DFT results

MgO (P6₃/mmc), temperature: 600 K by r2SCAN => cubic-to-harmonic force ratio in percent at classical thermal displacements 17, percent of heat-carrying phonon scattering due to four-phonon processes 21, wave-like tunneling share of κL in percent 14
Gd₂GeCl₂ (P-3m1), temperature: 300 K by r²SCAN+rVV10 => cubic-to-harmonic force ratio in percent at classical thermal displacements 21, percent of heat-carrying phonon scattering due to four-phonon processes 6, wave-like tunneling share of κL in percent 1
U₂(C₂O₄)F₆·2H₂O (C2/c), temperature: 300 K by r²SCAN+U => cubic-to-harmonic force ratio in percent at classical thermal displacements 16
BaMgS₂ (Pmmn), temperature: 600 K by r²SCAN+rVV10 => cubic-to-harmonic force ratio in percent at classical thermal displacements 27, percent of heat-carrying phonon scattering due to four-phonon processes 14, wave-like tunneling share of κL in percent 12